First-principles data

[r²SCAN+rVV10] rhombohedral BiSbSe₂Te (R3m), two-dimensional crystal, 1 layer: cleavage energy = 0.31 J/m²
[SevenNet-l3i5+D3(BJ) (machine-learned potential)] rhombohedral MnBi₂Te₄ (R3̄m), two-dimensional crystal, 1 layer: cleavage energy = 0.45 J/m²